DFT results

Compound; Symmetry; System; Functional; Remark; Electron effective mass [mₑ]; observed
cesium silver gold iodide Cs6Ag3AuI2; I4mm; -; PBEsol; -; 0.31; -
sodium gallium rhodium sulfide Na4GaRh3S8; R-3m; -; r²SCAN; -; 0.51; -
zinc hexafluoroantimonate; P-1; -; r2SCAN+rVV10; -; 0.68; -
LiRaRhF6; P312; -; r²SCAN; -; 11.00; -
ordered Hg0.2Zn0.8S0.8Se0.2; Imm2; -; optPBE-vdW; -; 0.11; -
BaGa2B2O7; R32; -; LAK; -; 0.54; -
calcium metatantalate; P-31m; -; r²SCAN; -; 2.10; -
calcium magnesium tin nitride CaMg3SnN4; Cm; -; PBEsol; -; 0.16; -
C11H8BrN3O; P-1; at 4 GPa; LDA; doubtful; 2.29; -
potassium barium osmium oxide K2BaOsO5; Immm; -; r²SCAN; -; 1.30; -
alpha-copper indium selenide; -; -; HSE06 + spin-orbit coupling; -; 0.09; electron mass 0.09 m_e (n-type)
KLi2SbSe2S2; Fmm2; -; r2SCAN+D3(BJ); -; 0.61; -
lithium copper vanadium oxide Li3CuV4O12; C2; -; r²SCAN; -; 3.50; -
RbCaRuCl6; P312; -; r2SCAN+rVV10; -; 50.00; -
ordered Zn0.5Cd0.5GePAs; C2; applied [010]–[100] shear of +3%; PBEsol; -; 0.04; -
ordered MgGe0.5Si0.5Sb2; I-4; -; r2SCAN+D3(BJ)-ATM; -; 0.37; -